- Cr$_2$P$_5$O$_{15}$ (space group P2/c): HSE magnitude of the largest Cr magnetic moment within atomic spheres 2.81 μ_B